First-principles data

DFT (r2SCAN) gives Ba2SrHf2O7 in I4/mmm a pressure derivative of the band gap of 4.2 meV/GPa, a calculated dE_g/d ln V of -0.56 eV, a calculated direct band gap deformation potential ∂E_g,dir/∂ln V of 0.33 eV and a bulk modulus −V(∂P/∂V) of 135 GPa.